According to PET-MAD-S 1.6 (machine-learned potential), AgIn8 (space group I4/mmm, No. 139) has a unit cell volume of 443.9 Å³, a number of atoms in the cell of 18 and a volume per atom of 24.66 Å³.

At the r2SCAN level, Ti2MoCr3 (space group P4/mmm, No. 123) (remark: doubtful: a missing or small moment may come from starting with too little spin, or none) shows a conventional cell volume (Z = 1) of 81.86 Å³.

According to SevenNet-0 (machine-learned potential), RbAsS2 (space group Cc, No. 9) has a cell volume (16 atoms) of 558.9 Å³ and a volume per atom of 34.93 Å³.

At the SevenNet-l3i5 (machine-learned potential) level, Te2GeO6 (space group P21/c) shows a volume of the unit cell (18 atoms) of 281.3 Å³ and a volume per atom of 15.63 Å³.

According to r2SCAN+U, TiV2O4 (space group P-1, No. 2) has a unit cell volume of 74.69 Å³ and a number of formula units Z of 1.

At the MS2 level, LiLuO2 (space group I4_1/amd, No. 141) shows a unit cell volume of 187.8 Å³ and a number of formula units Z of 4.

According to r2SCAN, Pr7P5Te (space group Cmcm) has a unit cell volume of 1480 Å³, a number of atoms in the cell of 52 and a volume per atom of 28.46 Å³.

At the SevenNet-0 (machine-learned potential) level, SrZn2 (space group P6/mmm) shows a conventional cell volume of 77.77 Å³, a number of formula units Z of 1 and a volume per atom of 25.92 Å³.

At the r2SCAN+rVV10 level, Cu2ZnS3 (space group P6_3/mmc, No. 194) shows a volume of the conventional unit cell (Z = 2) of 208.3 Å³ and a volume per atom of 17.36 Å³.

According to LDA, LuAuSSe (space group R-3m) has a cell volume (hexagonal axes) of 504.9 Å³ and a number of formula units Z of 6.

At the PBE level, inverse perovskite La3InN shows a cell volume V (5 atoms) of 135.9 Å³ and a volume per atom of 27.18 Å³.

According to r2SCAN, TiTa3Ga2C2 (space group P3m1, No. 156) has a unit cell volume (8 atoms) of 112.0 Å³ and a volume per atom of 14.00 Å³.

At the EAM (force field) level, Fe4Pt5 (space group I4/mmm) shows a volume of the conventional unit cell (18 atoms) of 234.5 Å³.

At the PBEsol level, In4GaAlP6 (space group Cm, No. 8) shows a conventional cell volume of 565.6 Å³, a number of formula units Z of 2 and a volume per atom of 23.57 Å³.

According to rev-vdW-DF2, WCrO6 (space group Amm2, No. 38) has a cell volume of 217.3 Å³ and a number of atoms in the cell of 16.

At the MACE-MPA-0 (machine-learned potential) level, LuAlTa2O8 (space group Imm2, No. 44) shows a unit cell volume (24 atoms) of 283.8 Å³.